Within RPBE against the same mixture relaxed again, tetragonal RhCu₂Ga₇ in P4/mnc, #128 (compare: mixture) is found to have an energy above the competing-phase mixture (RPBE) of 16 meV atom⁻¹.